Compound & Symmetry & Method & Result \\
\hline
Na3BI6 & C2/m & DFT (r2SCAN) & volume of the unit cell (40 atoms) 1555 Å³; volume per atom 38.88 Å³ \\
Bi2Be2O5 & C2/c & DFT (r2SCAN) & volume of the unit cell 420.8 Å³; number of formula units Z 4 \\
orthorhombic barium monogermanide (BaGe) & Cmcm & DFT (r2SCAN) & cell volume (Z = 4) 264.9 Å³ \\
monoclinic MgAl$_2$Ge$_3$ (magnesium aluminum germanide) & P2/m & DFT-PBEsol & volume of the unit cell 106.4 Å³; number of atoms in the cell 6 \\
CrB-type tantalum monoboride & - & PET-MAD-S 1.6 (machine-learned potential) & volume of the conventional unit cell 89.82 Å³; number of atoms in the cell 8; volume per atom 11.23 Å³ \\
triclinic As$_3$P$_5$Re$_2$ & P1 & PET-OMat-S (machine-learned potential) & volume of the conventional unit cell 176.1 Å³; number of formula units Z 1; volume per atom 17.61 Å³ \\
hexagonal BFe$_3$O$_6$ & P6$_3$/m & hybrid DFT (HSE06) & volume of the conventional unit cell (Z = 2) 208.0 Å³ \\
Sr2BaAl & P4mm & AM05 & cell volume (4 atoms) 163.6 Å³; volume per atom 40.89 Å³ \\